[MS-PBEl] AlZnMg₆ (Pm3̄): unit cell volume (8 atoms) = 168.1 Å³
[DFT (PBE)] La3Ir8Ni (P63/mmc): unit cell volume = 442.1 Å³, number of atoms in the cell = 24, volume per atom = 18.42 Å³
[r2SCAN meta-GGA] Mn3Al9Si (P63/mmc): unit cell volume (26 atoms) = 370.8 Å³
[rigid-ion Morse (force field)] pyrophanite (TiMnO₃) (R3̄) (remark: not the ground state): unit cell volume (hexagonal axes, Z = 6) = 336.5 Å³, volume per atom = 11.22 Å³